Formula	Space group	Theory	Remark	Result
Ba2SrMnO6	Fm-3m	DFT (PBEsol)	another spin order may be lower	total spin moment 1.01 μB per formula unit
Cr2Te3	P-31c	r2SCAN meta-GGA	-	total spin moment per formula unit 6.0 μB
hexagonal AcZr$_{35}$	P-6m2	r2SCAN meta-GGA	-	total spin moment per formula unit 0.00 μB
tetragonal SrTe$_2$Tl$_2$	P4/nmm	optB86b-vdW	-	net magnetic moment per formula unit 0.00 μB
cubic titanium(II) sulfide	F-43m	DFT (PBE)	another spin order may be lower	total magnetic moment per formula unit 0.75 μB
cubic lead(IV) chloride	I-43m	DFT (PBE)	-	net moment per formula unit 0.00 μB
orthorhombic Se$_5$V	Cmcm	r2SCAN+rVV10	-	total magnetic moment 0.00 μB/formula unit
A15 Cr$_3$Ir	-	rev-vdW-DF2	in its own antiferromagnetic order	total spin moment 0.00 μB/formula unit
hexagonal CoSiTi	P-62m	r2SCAN meta-GGA	-	net moment 0.00 μB per formula unit
orthorhombic Cs$_2$MnS$_2$	Ibam	r2SCAN+rVV10	-	total spin moment per formula unit 0.00 μB
hexagonal PPd$_6$Si$_2$	P-6	BEEF-vdW	-	net magnetic moment 0.00 μB per formula unit
Zn2Sn3O8	C2/m	r2SCAN meta-GGA	-	magnetic moment 0.00 μB/formula unit
tetragonal I$_4$K$_2$Pb	I4/mmm	r2SCAN meta-GGA	-	magnetic moment 0.00 μB per formula unit
rhombohedral nickel stannate	R-3	TASK	-	total spin moment 0.00 μB per formula unit
monoclinic Ga$_2$La$_5$	C2/c	r2SCAN meta-GGA	-	magnetic moment per formula unit 1.28 μB
hexagonal gadolinium indate	P6$_3$/mmc	r2SCAN meta-GGA	-	magnetic moment per formula unit 0.00 μB
orthorhombic B$_2$FeMn	Pmc2$_1$	r2SCAN meta-GGA	-	total spin moment 4.37 μB per formula unit
cubic AuHfMn$_2$	Fm-3m	r2SCAN meta-GGA	-	net magnetic moment per formula unit 6.26 μB
rhombohedral calcium cyanamide	R-3m	r2SCAN meta-GGA	-	net moment per formula unit 0.00 μB
tetragonal Bi$_3$K$_8$O$_{24}$Pa$_5$	P4/m	r2SCAN meta-GGA	-	magnetic moment 0.00 μB/formula unit
tetragonal Al$_3$CuY	I4mm	DFT (PBE)	-	net magnetic moment per formula unit 0.00 μB
rhombohedral FeKO$_3$	R3	DFT (PBEsol)	-	net magnetic moment 0.00 μB per formula unit
tetragonal BiLuO$_3$	P4/nmm	r2SCANh	-	magnetic moment per formula unit 0.00 μB
Ba4SnTeS4	Pmn21	r2SCAN meta-GGA	-	magnetic moment 0.00 μB/formula unit